DFT results

crystal & space group & case & method & lattice constant a [Å] & lattice constant b [Å] & lattice constant c [Å] & density [g/cm³] & mean distance to the nearest neighbour [Å] & shortest distance from P to its first shell of neighbours [Å] \\
\hline
In2Al2N3P & Cm & +0.5% uniaxial strain along [001] & r²SCAN & 12.73 & 3.501 & 6.069 & 4.890 & 2.021 & 2.269 \\